DFT results

| compound | symmetry | method | remark | result |
|---|---|---|---|---|
| MnFe2Ni9 | Cmmm | PBEsol | - | unit cell volume (Z = 2) 256.4 Å³ |
| Sn2Si2CGe3 | Pmm2 | PET-OMat-S (machine-learned potential) | - | unit cell volume 175.5 Å³; number of atoms in the cell 8; volume per atom 21.94 Å³ |
| Cs2Ga2O(BO3)2 | P-31c | r2SCAN | - | unit cell volume 428.0 Å³; number of formula units Z 2; volume per atom 16.46 Å³ |
| CdZn3O4 | P-4m2 | PBEsol | - | unit cell volume 101.8 Å³; number of formula units Z 1 |
| FeRhPtCu | F-43m | r2SCAN | - | unit cell volume 213.0 Å³; number of atoms in the cell 16; volume per atom 13.31 Å³ |
| alpha-SnO | P4/nmm | rev-vdW-DF2 | - | unit cell volume 71.65 Å³; number of formula units Z 2; volume per atom 17.91 Å³ |
| RbKNb2O6 | Amm2 | HSE06 | - | unit cell volume 267.1 Å³; number of atoms in the cell 20; volume per atom 13.35 Å³ |
| WCo2 | I4/mmm | PBEsol | - | unit cell volume 71.68 Å³; number of atoms in the cell 6 |
| NbFeIr2 | P4/mmm | LDA | - | unit cell volume 54.38 Å³; number of atoms in the cell 4; volume per atom 13.59 Å³ |
| CaSnSb | P4/nmm | r2SCAN+rVV10 | - | unit cell volume (Z = 2) 184.3 Å³ |
| La3AlGe2 | Pnma | r2SCAN | - | unit cell volume 664.6 Å³; number of atoms in the cell 24; volume per atom 27.69 Å³ |
| Mo2RhCo | P4/mmm | HSE06 | - | unit cell volume 53.45 Å³; number of formula units Z 1 |
| B2 MgLa | - | BEEF-vdW | - | unit cell volume (2 atoms) 62.74 Å³ |
| TaAl2 | Cmmm | AM05 | - | unit cell volume (Z = 4) 188.9 Å³ |
| Al4BP5 | R3m | r2SCAN | - | unit cell volume (hexagonal axes) 565.8 Å³; number of formula units Z 3; volume per atom 18.86 Å³ |
| BiTi6S13Cl | R3 | optB88-vdW | - | unit cell volume (hexagonal axes, Z = 3) 1422 Å³; volume per atom 22.57 Å³ |
| PbSnO3 | R-3 | r2SCAN+rVV10 | - | unit cell volume (hexagonal axes) 491.7 Å³; number of formula units Z 6; volume per atom 16.39 Å³ |
| In3GaPSb3 | Pmm2 | optB88-vdW | - | unit cell volume 261.0 Å³; number of formula units Z 1; volume per atom 32.63 Å³ |
| ZrBi2 | C2/m | r2SCAN+rVV10 | - | unit cell volume 327.6 Å³; number of atoms in the cell 12 |
| VFeMo6B8 | Cm | PET-OMat-S (machine-learned potential) | - | unit cell volume 320.1 Å³; number of atoms in the cell 32; volume per atom 10.00 Å³ |
| ICl | Cmcm | PBEsol+D3(BJ) | doubtful: it relaxed to a cell whose proportions differ from the given one's by over 8% | unit cell volume 244.6 Å³; number of formula units Z 4; volume per atom 30.57 Å³ |
| LaCoNiAs2 | I-4m2 | PBEsol | - | unit cell volume (10 atoms) 166.6 Å³; volume per atom 16.66 Å³ |
| In5P2As3 | Imm2 | OFR2 | - | unit cell volume 539.8 Å³; number of atoms in the cell 20 |
| ScTaCo2Bi2 | I-42d | r2SCAN | - | unit cell volume (24 atoms) 453.4 Å³; volume per atom 18.89 Å³ |